DFT results

Calculations on Cs3F9NpRb2 (space group No. 164) with r²SCAN+U yield an abs(m_spin) on Np (SOC) of 2.45 μ_B and a total spin moment M_spin with spin–orbit coupling (SOC) of 2.87 μB per formula unit.
Calculations on Cs2OsS4 (space group No. 11) with r²SCAN+rVV10 yield an abs(m_spin) on Os (SOC) of 0.69 μ_B.